Computed values

Within r2SCAN+rVV10, CsSnS$_{2}$ (C2, No. 5) is found to have a mass that the first step gives off as S of 10.2 %.